Calculations on monoclinic Fe5Mn (P2/m) with MEAM (force field) yield a unit-cell volume of 70.87 Å³ and a number of formula units Z of 1.